First-principles data

| Formula | Symmetry | Functional | Equal-time local moment from DMFT [μB] | Long-time local moment from DMFT [μB] | Computed paramagnetic-phase band gap from dynamical mean-field theory [eV] |
|---|---|---|---|---|---|
| VTi$_{4}$N$_{4}$ | I4/m | PBEsol+DMFT at 600 K, paramagnetic | 2.052 | 0.87 | 0.0 |